DFT results

Within r2SCAN+rVV10, LiSn2As3 in Cc is found to have a per-atom electron population of the occupied Sn(5s) states of 1.3, an occupied Sn 5s band center relative to the valence band maximum of -7.96 eV, a per-atom electron population of the occupied Sn(5p) states of 2.2, a per-atom electron population of the occupied As(4s) states of 1.6, an occupied As 4s band center relative to the valence band maximum of -10.56 eV and a per-atom electron population of the occupied As(4p) states of 3.8.

Gd8Sn3O8 in C2/m was studied in r2SCAN meta-GGA, where its per-atom electron population of the occupied Sn(5p) states equals 3.1, its DOS-weighted average of E − EF over occupied Sn 5p states equals -1.65 eV, its per-atom electron population of the occupied O(2p) states equals 4.8 and its DOS-weighted average of E − EF over occupied O 2p states equals -5.14 eV.

Cr2Zn9Ga3 in P-3m1 was studied in r2SCAN meta-GGA, where its per-atom electron population of the occupied Cr(3d) states equals 5.6, its DOS-weighted average of E − EF over occupied Cr 3d states equals -1.94 eV, its per-atom electron population of the occupied Zn(3d) states equals 10, its DOS-weighted average of E − EF over occupied Zn 3d states equals -7.71 eV, its per-atom electron population of the occupied Ga(4s) states equals 1.2 and its DOS-weighted average of E − EF over occupied Ga 4s states equals -6.78 eV.

K2CoS2 in Ibam was studied in r2SCAN+rVV10, where its per-atom electron population of the occupied K(3p) states equals 6.0, its occupied K 3p band center relative to the valence band maximum equals -14.13 eV, its per-atom electron population of the occupied Co(3d) states equals 7.4, its occupied Co 3d band center relative to the valence band maximum equals -2.28 eV, its per-atom electron population of the occupied S(3p) states equals 5.2 and its occupied S 3p band center relative to the valence band maximum equals -2.57 eV.

Ca3Cu4Si2 in C2/m was studied in r2SCAN meta-GGA, where its per-atom electron population of the occupied Cu(3d) states equals 9.8, its DOS-weighted average of E − EF over occupied Cu 3d states equals -3.25 eV, its per-atom electron population of the occupied Si(3p) states equals 3.9 and its DOS-weighted average of E − EF over occupied Si 3p states equals -2.65 eV.

Within r2SCAN+U+rVV10, V3SBr4Cl3 in Cm is found to have a per-atom electron population of the occupied Cl(3p) states of 5.4 and an occupied Cl 3p band center relative to the valence band maximum of -3.12 eV.

Within r2SCAN meta-GGA, YHfPt4Ga2 in P-6m2 is found to have a per-atom electron population of the occupied Ga(4s) states of 1.2, a DOS-weighted average of E − EF over occupied Ga 4s states of -7.22 eV, a per-atom electron population of the occupied Ga(4p) states of 2.3 and a DOS-weighted average of E − EF over occupied Ga 4p states of -3.68 eV.

SrLa2Fe6Si6 in I4/mmm was studied in r2SCAN meta-GGA, where its per-atom electron population of the occupied La(5d) states equals 2.4, its DOS-weighted average of E − EF over occupied La 5d states equals -2.68 eV, its per-atom electron population of the occupied La(4f) states equals 0.2, its DOS-weighted average of E − EF over occupied La 4f states equals -1.85 eV, its per-atom electron population of the occupied Fe(3d) states equals 6.8 and its DOS-weighted average of E − EF over occupied Fe 3d states equals -2.39 eV.